Computed values

PrNi2Si2 (space group I4/mmm, #139)
functional: DFT-r2SCAN
zz component of the Ni electric-field-gradient tensor in its principal axis system: 0.15 ×10²¹ V/m²
η of the EFG at Ni: 0.00
Ni NQCC (absolute value): 0.591 MHz
highest zero-field quadrupole resonance frequency of the Ni nuclei: 0.295 MHz
zz component of the Si electric-field-gradient tensor in its principal axis system: 3.05 ×10²¹ V/m²
η of the EFG at Si: 0.00

Tl2PbRh2O6 (space group C2/m, #12)
functional: DFT-r2SCAN
zz component of the Tl electric-field-gradient tensor in its principal axis system: -11.2 ×10²¹ V/m²
η of the EFG at Tl: 0.49
zz component of the Pb electric-field-gradient tensor in its principal axis system: 26.8 ×10²¹ V/m²
η of the EFG at Pb: 0.06
zz component of the Rh electric-field-gradient tensor in its principal axis system: -2.65 ×10²¹ V/m²
η of the EFG at Rh: 0.09

Y2RuIn3 (space group P63/mmc, #194)
functional: DFT-r2SCAN
zz component of the In electric-field-gradient tensor in its principal axis system: -14.1 ×10²¹ V/m²
η of the EFG at In: 0.04
In NQCC (absolute value): 264 MHz
highest zero-field quadrupole resonance frequency of the In nuclei: 44.0 MHz

CdGaSbTe (space group R3m)
functional: r2SCAN+rVV10
zz component of the Sb electric-field-gradient tensor in its principal axis system: -10.4 ×10²¹ V/m²
η of the EFG at Sb: 0.00
Sb NQCC (absolute value): 136 MHz
highest zero-field quadrupole resonance frequency of the Sb nuclei: 40.9 MHz
zz component of the Te electric-field-gradient tensor in its principal axis system: 18.5 ×10²¹ V/m²
η of the EFG at Te: 0.00

Hf3Zr3NiSn2 (space group P-62m, #189)
functional: DFT-r2SCAN
zz component of the Sn electric-field-gradient tensor in its principal axis system: 12.3 ×10²¹ V/m²
η of the EFG at Sn: 0.00

Ca2RhAg (space group P4/mmm, #123)
functional: DFT-r2SCAN
zz component of the Ca electric-field-gradient tensor in its principal axis system: -1.70 ×10²¹ V/m²
η of the EFG at Ca: 0.40
Ca NQCC (absolute value): 1.68 MHz
highest zero-field quadrupole resonance frequency of the Ca nuclei: 0.354 MHz
zz component of the Rh electric-field-gradient tensor in its principal axis system: -3.84 ×10²¹ V/m²
η of the EFG at Rh: 0.00

La2Zn4AlSi3 (space group P-4m2)
functional: DFT-r2SCAN
zz component of the La electric-field-gradient tensor in its principal axis system: 5.48 ×10²¹ V/m²
η of the EFG at La: 0.56
La NQCC (absolute value): 27.3 MHz
highest zero-field quadrupole resonance frequency of the La nuclei: 5.66 MHz
zz component of the Al electric-field-gradient tensor in its principal axis system: -3.24 ×10²¹ V/m²
η of the EFG at Al: 0.00

Ba2HoInSe5 (space group Cmc21, #36)
functional: r2SCAN+rVV10
zz component of the In electric-field-gradient tensor in its principal axis system: 10.2 ×10²¹ V/m²
η of the EFG at In: 0.84
In NQCC (absolute value): 190 MHz
highest zero-field quadrupole resonance frequency of the In nuclei: 29.7 MHz

La2RhCu4Ga3 (space group P-4m2, #115)
functional: DFT-r2SCAN
zz component of the La electric-field-gradient tensor in its principal axis system: -2.21 ×10²¹ V/m²
η of the EFG at La: 0.28
La NQCC (absolute value): 11.0 MHz
highest zero-field quadrupole resonance frequency of the La nuclei: 2.34 MHz
zz component of the Rh electric-field-gradient tensor in its principal axis system: 1.46 ×10²¹ V/m²
η of the EFG at Rh: 0.00

SrZrSiO5 (space group C2/c, #15)
functional: DFT-r2SCAN
zz component of the Sr electric-field-gradient tensor in its principal axis system: 12.4 ×10²¹ V/m²
η of the EFG at Sr: 0.87
Sr NQCC (absolute value): 91.5 MHz
highest zero-field quadrupole resonance frequency of the Sr nuclei: 14.3 MHz
zz component of the Zr electric-field-gradient tensor in its principal axis system: -18.3 ×10²¹ V/m²
η of the EFG at Zr: 0.32

BiCoSe2 (space group R-3m, #166)
functional: DFT-r2SCAN
zz component of the Bi electric-field-gradient tensor in its principal axis system: 48.3 ×10²¹ V/m²
η of the EFG at Bi: 0.00
Bi NQCC (absolute value): 493 MHz
highest zero-field quadrupole resonance frequency of the Bi nuclei: 82.2 MHz
zz component of the Co electric-field-gradient tensor in its principal axis system: 3.64 ×10²¹ V/m²
η of the EFG at Co: 0.00

CsCeHgTe3 (space group Cmcm, #63)
functional: r2SCAN+rVV10
zz component of the Cs electric-field-gradient tensor in its principal axis system: 1.89 ×10²¹ V/m²
η of the EFG at Cs: 0.38
Cs NQCC (absolute value): 0.157 MHz
highest zero-field quadrupole resonance frequency of the Cs nuclei: 0.033 MHz